DFT results

SevenNet-l3i5 (machine-learned potential) predicts that IrCu<sub>7</sub> in P4/mmm, No. 123 has a volume of the conventional unit cell (Z = 1) of 98.54 Å³. r²SCAN predicts that rock-salt titanium(IV) carbide has a volume of the conventional unit cell (Z = 4) of 81.06 Å³. SevenNet-l3i5 (machine-learned potential) gives Zr<sub>3</sub>Fe<sub>2</sub>Rh in P4/mmm, No. 123 a volume of the conventional unit cell of 99.86 Å³, a number of atoms in the cell of 6 and a volume per atom of 16.64 Å³. r²SCAN predicts that CsLi<sub>2</sub>(OH)<sub>3</sub> in P2<sub>1</sub>/m, No. 11 has a volume of the conventional unit cell (Z = 2) of 204.1 Å³ and a volume per atom of 11.34 Å³. MACE-MPA-0+D3(BJ) (machine-learned potential) gives In<sub>4</sub>Se<sub>3</sub>S in Cm, No. 8 a volume of the conventional unit cell of 470.3 Å³, a number of formula units Z of 2 and a volume per atom of 29.39 Å³. r²SCAN gives AlV2O4 in R3m a volume of the conventional unit cell (hexagonal axes, 42 atoms) of 422.1 Å³. r2SCAN+rVV10 gives Cs<sub>2</sub>H in Pbcn, No. 60 a volume of the conventional unit cell of 568.3 Å³, a number of formula units Z of 4 and a volume per atom of 47.36 Å³. GGA-PBE gives Ag<sub>4</sub>AlGa<sub>3</sub>O<sub>8</sub> in P-3m1, No. 164 a volume of the conventional unit cell of 195.6 Å³ and a number of formula units Z of 1. r2SCAN+rVV10 predicts that GaZrTe in I4/mmm, No. 139 has a volume of the conventional unit cell (Z = 4) of 257.4 Å³. GGA-PBEsol gives barium metatitanate (BaTiO<sub>3</sub>) in Amm2, No. 38 a volume of the conventional unit cell (10 atoms) of 128.5 Å³. MACE-MPA-0 (machine-learned potential) gives ScFeC<sub>2</sub> in Amm2, No. 38 a volume of the conventional unit cell (8 atoms) of 84.66 Å³ and a volume per atom of 10.58 Å³. LDA gives TiRuAl<sub>4</sub> in Amm2, No. 38 a volume of the conventional unit cell of 173.3 Å³ and a number of formula units Z of 2. vdW-DF gives CuIn<sub>2</sub>Sn<sub>2</sub> in Fmm2, No. 42 a volume of the conventional unit cell of 533.1 Å³ and a number of formula units Z of 4. GGA-PBEsol predicts that Co3IrSi4 in R3 has a volume of the conventional unit cell (hexagonal axes, Z = 3) of 271.1 Å³. PET-OMat-S (machine-learned potential) gives Ti3ZnN in P63/mmc a volume of the conventional unit cell of 139.1 Å³ and a number of atoms in the cell of 10. r2SCAN+SOC gives ZrAuGe in P-6m2, No. 187 a volume of the conventional unit cell of 109.6 Å³ and a number of formula units Z of 2.